Simulation summary

rhombohedral Er3K4O8Sc [R-3m], Cr_Sc, at the chemical potential limit most favorable to the defect
functional: r²SCAN with HSE06 band edges
formation energy with Fermi level in mid gap: 0.63 eV

hexagonal Er [P6_3/mmc], (0001)-oriented surface, 8.6-Å-thick slab
functional: DFT-PBEsol
mean distance to the nearest neighbour: 3.505 Å
distance between the film's outermost nuclei: 5.710 Å
shortest distance between two atoms: 3.505 Å

monoclinic AuBr4Rb [P2_1/c]
functional: r²SCAN+rVV10 and r²SCAN
strongest infrared line: 246 cm-1
strongest infrared line's intensity: 46.1 km/mol
total infrared intensity: 170 km/mol
highest polar longitudinal frequency: 251 cm-1

monoclinic As3Mg2Sr2 [C2/m]
functional: HSE06 + SOC
undoped conductivity over relaxation time (best conducting, 600 K): 0.00095 ×10¹⁸ per Ω m s
undoped conductivity over relaxation time (best conducting, 900 K): 0.039 ×10¹⁸ per Ω m s
undoped conductivity over relaxation time (second, 600 K): 0.00044 ×10¹⁸ per Ω m s
undoped conductivity over relaxation time (second, 900 K): 0.016 ×10¹⁸ per Ω m s
undoped conductivity over relaxation time (third, 600 K): 9.4e-05 ×10¹⁸ per Ω m s
undoped conductivity over relaxation time (third, 900 K): 0.0033 ×10¹⁸ per Ω m s

rhombohedral LaSb2Y [R-3m]
functional: r²SCAN+rVV10
electrons per atom (filled shells, Sb 5p): 3.8
band centre from the Fermi level (filled shells, Sb 5p): -1.92 eV

hexagonal GaO3Tl [P6_3/mmc], (11-20)-oriented surface, against: water
functional: DFT-r2SCAN
surface semilocal ionisation energy: 6.21 eV
surface semilocal electron affinity: 5.36 eV

MnRh4CuIn2 [P4/mmm]
functional: DFT-r2SCAN
states at the Fermi level per eV per atom of its element (Mn 3d): 0.27
states at the Fermi level per eV per atom of its element (Rh 4d): 0.85
states at the Fermi level per eV per atom of its element (Cu 3d): 0.28
states at the Fermi level per eV per atom of its element (In 5s): 0.034
states at the Fermi level per eV per atom of its element (In 5p): 0.15

tetragonal Co2In3Ni [I4/mmm], ordered I4/mmm structure with 56% unlike-atom pairs
functional: DFT-r2SCAN
net magnetic moment: 0.36 μB/atom

Ag2ZnGeTe4 [I-4]
functional: r²SCAN+rVV10
rms displacement at 298 K (Ag, c): 0.176 Å
rms displacement at 298 K (Ag, perpendicular to c): 0.177 Å
rms displacement at 298 K (Zn, c): 0.141 Å
rms displacement at 298 K (Zn, perpendicular to c): 0.147 Å
rms displacement at 298 K (Ge, c): 0.113 Å
rms displacement at 298 K (Ge, perpendicular to c): 0.116 Å

orthorhombic Cu3Sn [Cmcm], (010)-oriented surface
functional: RPBE
adsorption energy of S by RPBE: -0.834 eV

monoclinic Pb3SSe3Zn [Cm], with the lattice vectors of Pb3CdSSe3
functional: HISS
calculated band gap: 1.30 eV

triclinic C8H14CdO12 [P-1]
functional: DFT-r2SCAN
r2SCAN gap without the coupling: 3.22 eV